DFT results

## diboron trisulfide [P21/c, no. 14]
r2SCAN+rVV10 results
mean Bader charge (B): 1.77 e
mean Bader charge (S): -1.18 e

## SrCa7Mn8O21 [P1, no. 1]
r2SCAN+U results
mean Bader charge (Sr): 1.59 e
mean Bader charge (Ca): 1.59 e
mean Bader charge (Mn): 1.79 e
mean Bader charge (O): -1.29 e